{"compound": "Ti8PdSi2Bi4", "space_group": "I-42m, No. 121", "method": "r2SCAN", "net spin moment [Bohr magnetons per atom]": 0.0}
{"compound": "SrOsF6", "space_group": "R-3, No. 148", "method": "HSE06", "net spin moment [Bohr magnetons per atom]": 0.2}
{"compound": "MnCrO3", "space_group": "P-1", "method": "r²SCAN+U", "net spin moment [Bohr magnetons per atom]": 0.0}
{"compound": "PtMn", "space_group": "P4/mmm", "system": "+1.6% uniaxial strain along [001]", "method": "r2SCAN", "net spin moment [Bohr magnetons per atom]": 0.0}
{"compound": "Ba5Ru2O9Br2", "space_group": "P63/mmc", "method": "r2SCAN", "net spin moment [Bohr magnetons per atom]": 0.0}
{"compound": "Mn3CoGa4", "space_group": "P4/mmm, No. 123", "method": "AM05", "net spin moment [Bohr magnetons per atom]": 0.9}
{"compound": "IrMn3Ag2", "space_group": "Pm, No. 6", "method": "HISS", "net spin moment [Bohr magnetons per atom]": 0.7}
{"compound": "Fe3Co3NiPt", "space_group": "C2/m, No. 12", "method": "r2SCAN", "net spin moment [Bohr magnetons per atom]": 1.9}
{"compound": "BO", "space_group": "P2_1/c, No. 14", "method": "r2SCAN", "net spin moment [Bohr magnetons per atom]": 0.0}
{"compound": "ikunolite (Bi4S3)", "method": "r²SCAN+D4", "net spin moment [Bohr magnetons per atom]": 0.0}
{"compound": "palladosilicide (Pd2Si)", "method": "LAK", "net spin moment [Bohr magnetons per atom]": 0.0}
{"compound": "Y3GeSe2", "space_group": "Immm, No. 71", "method": "r2SCAN", "net spin moment [Bohr magnetons per atom]": 0.0}
{"compound": "berthierite (FeSb2S4)", "space_group": "Pnma", "method": "AM05", "net spin moment [Bohr magnetons per atom]": 0.0}
{"compound": "CrPd2Au", "space_group": "P4/mmm, No. 123", "method": "r2SCAN", "net spin moment [Bohr magnetons per atom]": 0.0}
{"compound": "BaFeSbO6", "space_group": "P312, No. 149", "system": "cell parameters taken from BaRuSbO6", "method": "PBEsol", "net spin moment [Bohr magnetons per atom]": 0.3}
{"compound": "BaSrYCu4O8", "space_group": "Amm2", "method": "r2SCAN", "net spin moment [Bohr magnetons per atom]": 0.0}
{"compound": "La4Zr3O12", "space_group": "R-3, No. 148", "method": "r2SCAN", "net spin moment [Bohr magnetons per atom]": 0.0}
{"compound": "NaAlVO4", "space_group": "I-4, No. 82", "method": "TM", "net spin moment [Bohr magnetons per atom]": 0.1}
{"compound": "CoNi2Pt3", "space_group": "Cmmm, No. 65", "method": "r2SCAN", "net spin moment [Bohr magnetons per atom]": 0.8}
{"compound": "Cd2PtPuO6", "space_group": "C2/m", "method": "r2SCAN", "net spin moment [Bohr magnetons per atom]": 0.0}
{"compound": "Cs4Mg7Ge6Sb10", "space_group": "R3c, No. 161", "method": "r²SCAN+rVV10", "net spin moment [Bohr magnetons per atom]": 0.0}
{"compound": "L12 ThRh3", "method": "optB88-vdW", "net spin moment [Bohr magnetons per atom]": 0.0}
{"compound": "Y3Hf3N7", "space_group": "Cmcm, No. 63", "method": "r²SCAN+rVV10", "net spin moment [Bohr magnetons per atom]": 0.0}
{"compound": "LaFeO3", "space_group": "Imma, No. 74", "system": "under biaxial strain of +0.8% in the (001) plane", "experiment": "unstrained LaFeO3 (orthorhombic perovskite, Pnma): saturation moment per atom = 0.0088 μB (single crystal, in a saturating field, weak ferromagnetic moment of canted antiferromagnet)", "method": "HSE06", "net spin moment [Bohr magnetons per atom]": 1.0}
{"compound": "Fr2VS2", "space_group": "Ibam, No. 72", "method": "r²SCAN+rVV10", "net spin moment [Bohr magnetons per atom]": 0.0}
{"compound": "NaMn2MoF8", "space_group": "Cmmm, No. 65", "method": "r²SCAN+U", "net spin moment [Bohr magnetons per atom]": 0.6}
{"compound": "MgRu2O5", "space_group": "Cm, No. 8", "method": "r2SCAN", "net spin moment [Bohr magnetons per atom]": 0.0}
{"compound": "Tl2NiI6", "space_group": "C2/m, No. 12", "method": "r²SCAN+U+rVV10", "net spin moment [Bohr magnetons per atom]": 0.0}
{"compound": "Co3Ag2Sn", "space_group": "C2/m, No. 12", "method": "r2SCAN", "net spin moment [Bohr magnetons per atom]": 1.0}
{"compound": "Rb2CuZnF6", "space_group": "I4/mmm, No. 139", "method": "r2SCAN", "net spin moment [Bohr magnetons per atom]": 0.0}
{"compound": "LuHfCN", "space_group": "P4/mmm, No. 123", "method": "r2SCAN", "net spin moment [Bohr magnetons per atom]": 0.0}
{"compound": "V6F13", "space_group": "P-1, No. 2", "method": "r²SCAN+U", "net spin moment [Bohr magnetons per atom]": 0.3}